DFT results

[r2SCAN meta-GGA] ordered In0.25Al0.75P0.75As0.25 (Amm2), at 2 GPa: maximum first-shell As–neighbour separation r_max = 2.535 Å, volume strain εV = -2.324 %